Computed values

WC(11-20)/SiO<sub>2</sub>(101) [P4<sub>1</sub>2<sub>1</sub>2] stack by r²SCAN+rVV10 -> minimum atom–atom distance between film and substrate 2.06 angstrom, interfacial dipole shift -2.52 eV
P4/mmm SrNb4O6(001) on Fm-3m HfO2(111) by r²SCAN+rVV10 -> minimum atom–atom distance between film and substrate 2.07 angstrom, interfacial dipole shift -2.84 eV
Fm-3m Al(100) on F-43m ZrCoBi(100) by r²SCAN+rVV10 -> minimum atom–atom distance between film and substrate 2.37 angstrom, interfacial dipole shift 0.755 eV
I41md NbP(001) on Fd-3m LuRh2(100) by r²SCAN+rVV10 -> minimum atom–atom distance between film and substrate 2.45 angstrom
P6/mmm YCo5(10-10) on Fd-3m Si(100) by r²SCAN+rVV10 -> minimum atom–atom distance between film and substrate 2.19 angstrom, interfacial dipole shift -0.223 eV
I4/mmm WSi2(001) on Pmc21 InGaN2(010) [wurtzite (10-10)] by r²SCAN+rVV10 -> minimum atom–atom distance between film and substrate 1.73 angstrom, interfacial dipole shift 0.67 eV
Pd(111)/AlInN<sub>2</sub>(010) [wurtzite (10-10)] stack, coincidence cell 2 by r²SCAN+rVV10 -> minimum atom–atom distance between film and substrate 2.11 angstrom, interfacial dipole shift 0.634 eV
Li(100)/SiC<sub>2</sub>N<sub>4</sub>(100) stack, coincidence cell 4 by r²SCAN+rVV10 -> minimum atom–atom distance between film and substrate 2.02 angstrom, interfacial dipole shift -1.13 eV